Calculated properties

## AgCs in Pm-3m, No. 221
DFT (r2SCAN) results
shear modulus of elasticity: 6 GPa
E: 14 GPa